Computed values

[r2SCAN+rVV10] PdIrTe4 (P2/m): bandwidth of hyperbolic dispersion = 0.00 eV, ⟨ε_2^inter⟩ (800–2500 nm) = 34
[DFT-r2SCAN] Ca5Mg6 (C2/m): bandwidth of hyperbolic dispersion = 0.00 eV, ⟨ε_2^inter⟩ (800–2500 nm) = 36
[DFT-r2SCAN] ordered CaNi2Sn0.5Si0.5 (P-3m1): bandwidth of hyperbolic dispersion = 0.54 eV, ⟨ε_2^inter⟩ (800–2500 nm) = 9.1
[DFT-r2SCAN] LaPdPt3B (P6/mmm): bandwidth of hyperbolic dispersion = 0.00 eV, ⟨ε_2^inter⟩ (800–2500 nm) = 36